Computed values

The (3 1 -2) facet of Fe3 Ir8 [C2/m, #12] (outermost layer Fe3 Ir8, subsurface Fe3 Ir8) was studied in DFT (r2SCAN), where its surface energy equals 2.34 J/m².